DFT results

compound, space group, theory, result
HgSr, "Pm3̄m, no. 221", DFT-PBE, conventional cell volume (2 atoms) 64.66 Å³
scheelite-type YAsO4, I41/a, hybrid DFT (HSE06), conventional cell volume 278.9 Å³; number of formula units Z 4
Ag₄SiGeSe₆, "Cm, no. 8", DFT (r2SCAN), conventional cell volume 605.5 Å³; number of formula units Z 2
ZrAg3Si, P4/m, DFT (r2SCAN), conventional cell volume 370.2 Å³; number of formula units Z 4
ordered In₀.₈Ga₀.₂P₀.₆Sb₀.₄, "R3m, no. 160", hybrid DFT (HSE06), "conventional cell volume (hexagonal axes, 30 atoms) 845.7 Å³; volume per atom 28.19 Å³"
LiMgPdCd, F-43m, DFT-PBE, conventional cell volume (16 atoms) 275.4 Å³; volume per atom 17.21 Å³
CuCsF₃, "Pbcn, no. 60", DFT (r2SCAN), conventional cell volume (20 atoms) 365.4 Å³
LiGeNO, "Pmmn, no. 59", r2SCAN+D3(BJ), conventional cell volume 68.10 Å³; number of atoms in the cell 8